At the r2SCAN+rVV10 level, Cs4Cu6S5 (space group P31m, #157) shows an energy above hull (E_hull) of 33 meV/atom, a cohesion energy of 3.63 eV/atom and a ρ of 3.87 g/cm³.

At the r2SCAN with HSE06 band edges level, a Tm dopant on a Ca site in gittinsite (CaZrSi2O7) (remark: further charges may be stable) shows a number of unpaired non-4f electrons (q = +1) of 0.00 and a number of unpaired non-4f electrons (q = 0) of 1.

According to PET-OMat-S (machine-learned potential), SrPdAl3 (space group I4mm) has a bulk modulus B of 67 GPa.

According to r²SCAN, Sr3TiAl2O9 (space group P-3m1, #164) (+3% uniaxial deformation along [0001], cell otherwise fixed) has a mean density of states in a window of roughly ±0.4 eV centred on EF of 0.550 states/eV per atom, a strain energy of 9.245 meV/atom and a longitudinal stress in uniaxial tension (+) or compression (−) of 8.932 GPa.

At the r2SCAN+rVV10 with HSE06 band edges level, a Mg dopant on a Ga site in Ga3AlSb4 (space group P-43m, #215) shows an E(-/0) - E_VBM of 0.02 eV and an E_CBM - E(-/0) of 1.04 eV.

At the r²SCAN level, Ti4Pd2In5 (space group P2/m) shows a mean Bader effective charge QB of Ti of 1.20 e, a mean Bader effective charge QB of Pd of -1.29 e and a mean Bader effective charge QB of In of -0.45 e.

According to r2SCAN+rVV10, amorphous Zr0.53La0.26Ti0.12Si0.09Ox (remark: a learned potential made the glass) has a mass density of 5.32 g/cm³.

According to HSE06, La2WO6 (space group P212121, #19) has a clamped-ion dielectric permittivity ε(∞) of 4.11, a refr. index of 2.03, a birefringence of 0.029, a sub-bandgap reflectance of 0.115 and an electronic contribution to the polarizability of 16.3 Å³ per formula unit.

According to r²SCAN, MnAlCr2Se6 (space group R3, #146) (remark: metallic, and in good metals electrons carry most of the heat) has a B/G of 2.57, a longitudinal sound velocity vL of 4.74 km s⁻¹, a transverse elastic wave velocity vt of 2.40 km s⁻¹, an average acoustic velocity of 2.69 km s⁻¹, a Debye temperature of 292 K and a minimum lattice thermal conductivity κ_min of 0.71 W/m·K.

At the MACE-MPA-0 (machine-learned potential) level, In4SnPb3 (space group C222, #21) shows a bulk modulus B of 37 GPa.

At the r²SCAN level, 6H-zinc sulfide (space group P63mc, #186) shows a dE_g/dT at room temperature of -0.50 meV/K, a zero-point renormalisation (ZPR) of Eg of -131 meV, a band-gap renormalisation ΔEg at room temperature of -227 meV, a ΔEg (0 K → 300 K) of -96 meV and a Tr(ε∞)/3 of 5.40. In the lab, ZnS (zincblende, F-43m) shows an electronic permittivity of 5.07.

According to r²SCAN, TlSb(SO4)2 (space group P-3, #147) has an EFG tensor eigenvalue Vzz for Tl of 6.41 ×10²¹ V/m², an EFG asymmetry (Tl) of 0.00, an EFG tensor eigenvalue Vzz for Sb of -1.36 ×10²¹ V/m², an EFG asymmetry (Sb) of 0.00, a magnitude of CQ(Sb) of 17.9 MHz and a Sb NQR frequency ν_NQR (highest line) of 5.37 MHz.